Simulation summary

Q: What does r²SCAN give for ordered Zr0.5Ti0.5Mn2 in P63mc?
A: The unit-cell volume (12 atoms) is 186.0 Å³.

Task: estimate the r²SCAN result for Ag2 Ca2 Pb1 in Immm.
Answer: unit cell volume 257.2 Å³ and number of atoms in the cell 10

Q: What does r²SCAN give for BeSiO3 in P4122?
A: The unit cell volume (Z = 4) is 234.0 Å³.

Task: estimate the r2SCAN+rVV10 result for PtTe2 in P-3m1.
Answer: unit-cell volume 75.11 Å³ and number of formula units Z 1

Q: What does PBEsol give for Sb3 Te2 in R-3m?
A: The volume of the unit cell (hexagonal axes) is 454.9 Å³ and the number of atoms in the cell is 15.

Q: What does rev-vdW-DF2 give for As1 Br1 In2 in P-6m2?
A: The unit cell volume (Z = 2) is 298.4 Å³.

Task: estimate the LAK result for Cs2ZnGe3S8 in P21/c (remark: it relaxed far from the starting structure).
Answer: cell volume V 1620 Å³ and number of formula units Z 4

Task: estimate the r²SCAN result for MgBeGe2P4 in I-4.
Answer: cell volume V (Z = 2) 315.6 Å³ and volume per atom 19.72 Å³

Task: estimate the r2SCAN+U+rVV10 result for Cl7 Cs1 Cu4 in Pmn21.
Answer: unit cell volume 568.6 Å³, number of atoms in the cell 24 and volume per atom 23.69 Å³

Task: estimate the PBEsol result for TiCu in P-6m2.
Answer: conventional cell volume 27.51 Å³, number of atoms in the cell 2 and volume per atom 13.76 Å³

Task: estimate the PBEsol result for Hf1 Ni4 Pt1 in F-43m.
Answer: cell volume V 296.7 Å³ and number of formula units Z 4

Q: What does r2SCAN+U give for Ba2 F1 Fe1 O3 in P4/nmm?
A: The unit cell volume is 222.5 Å³ and the number of atoms in the cell is 14.

Task: estimate the HSE06 result for CaAg2SeTe in P3m1.
Answer: unit-cell volume (Z = 1) 127.7 Å³

Task: estimate the PET-OMAD-S (machine-learned potential) result for cubic BaTiO3 in Pm-3m.
Answer: volume of the conventional unit cell (Z = 1) 62.78 Å³

Task: estimate the r²SCAN result for Au2 Ho3 Mg3 Rh1 in P-62m.
Answer: unit cell volume 194.7 Å³, number of atoms in the cell 9 and volume per atom 21.63 Å³

Task: estimate the PBEsol result for Nb5 Ta3 in P4/mmm.
Answer: cell volume V 140.5 Å³ and number of formula units Z 1

Task: estimate the PBE+D3(BJ) result for sphalerite ZnTe.
Answer: unit cell volume (8 atoms) 225.7 Å³

Q: What does PET-OMat-S (machine-learned potential) give for Cd2SnGeAs4 in Ama2?
A: The cell volume (32 atoms) is 908.2 Å³.

Task: estimate the rev-vdW-DF2 result for S4 Sn3 Te2 in P3m1.
Answer: volume of the conventional unit cell 228.9 Å³ and number of atoms in the cell 9

Q: What does PBEsol give for Cu2 Mg1 Te3 in P3m1?
A: The unit-cell volume is 323.7 Å³, the number of formula units Z is 2 and the volume per atom is 26.97 Å³.

Task: estimate the r²SCAN result for Zr3Pt in Pm-3n.
Answer: unit cell volume (Z = 2) 161.1 Å³ and volume per atom 20.14 Å³

Q: What does MACE-MPA-0 (machine-learned potential) give for Cs1 Ga1 O1 Se1 in Pmm2?
A: The unit cell volume is 104.7 Å³ and the number of atoms in the cell is 4.

Task: estimate the r2SCAN+U result for Nb1 O6 V2 in P21/c.
Answer: conventional cell volume 385.2 Å³, number of atoms in the cell 36 and volume per atom 10.70 Å³

Q: What does PET-OMAD-S (machine-learned potential) give for Mo1 N2 V1 in P-3m1?
A: The unit-cell volume is 36.39 Å³ and the number of formula units Z is 1.

Task: estimate the PET-OMAD-S (machine-learned potential) result for wurtzite AlSb in P63mc.
Answer: cell volume (Z = 2) 116.5 Å³

Task: estimate the r²SCAN result for Be1 Cd4 Se2 Te3 in Cm.
Answer: cell volume V 596.1 Å³ and number of formula units Z 2

Task: estimate the RPBE result for Cr1 Mo1 Si2 in P21.
Answer: unit cell volume 108.4 Å³ and number of formula units Z 2

Task: estimate the r2SCAN+SOC result for PtZn in P4/nmm.
Answer: volume of the unit cell 58.34 Å³ and number of atoms in the cell 4

Q: What does r²SCAN give for ScIrCoGa in F-43m?
A: The cell volume (Z = 4) is 225.9 Å³.

Task: estimate the r2SCAN+D3(BJ) result for Al1 F1 S1 in P3m1.
Answer: cell volume (3 atoms) 56.78 Å³

Q: What does r2SCAN+rVV10 give for BaAuAs in P63/mmc?
A: The volume of the unit cell is 162.1 Å³ and the number of atoms in the cell is 6.

Task: estimate the MACE-MPA-0 (machine-learned potential) result for ordered Hf0.5Zr0.5GeO4 in C222.
Answer: volume of the unit cell (24 atoms) 306.9 Å³